First-principles data

La2SbTe (space group C2/m, monoclinic) / r²SCAN / near-Fermi-level density of states (DOS, window half-width ≈ 0.4 eV) 0.477 states/eV per atom / maximum zone-centre phonon frequency ω_max of the modelled cell 145.2 1/cm
FePt3 (space group P4/mmm, tetragonal), Mg-on-Pt substitution (site 2 of 2), 1 out of 24 / PBEsol / near-Fermi-level density of states (DOS, window half-width ≈ 0.4 eV) 0.897 states/eV per atom / total spin magnetic moment of the cell 0.022 Bohr magnetons / maximum local spin moment 3.282 Bohr magnetons
Ti2SnN (space group P63/mmc, hexagonal), As-on-Sn substitution, 1 out of 8 / r²SCAN / near-Fermi-level density of states (DOS, window half-width ≈ 0.4 eV) 0.632 states/eV per atom
L21 TiCo2Sn, Mo-on-Ti substitution, 12.5% Mo-doped / PBEsol / near-Fermi-level density of states (DOS, window half-width ≈ 0.4 eV) 0.749 states/eV per atom / spin polarization P close to the Fermi level -22.88 % / total spin magnetic moment of the cell 17.13 Bohr magnetons / maximum local spin moment 1.078 Bohr magnetons
V8Zn (space group I4/mmm, tetragonal) / HSE06 / near-Fermi-level density of states (DOS, window half-width ≈ 0.4 eV) 0.861 states/eV per atom
YFeCo3B (space group P6/mmm, hexagonal), O-on-B substitution, 1 out of 6 / PBEsol / near-Fermi-level density of states (DOS, window half-width ≈ 0.4 eV) 0.909 states/eV per atom / spin polarization P close to the Fermi level -28.97 % / total spin magnetic moment of the cell 25.27 Bohr magnetons / maximum local spin moment 2.591 Bohr magnetons
MgCu2SiS2TeSe (space group Cc) / MS2 / near-Fermi-level density of states (DOS, window half-width ≈ 0.4 eV) 0.375 states/eV per atom
Ca3Cu3Ga6Sn2Si (space group C2, monoclinic), pressure: 6 GPa / PBEsol / near-Fermi-level density of states (DOS, window half-width ≈ 0.4 eV) 0.219 states/eV per atom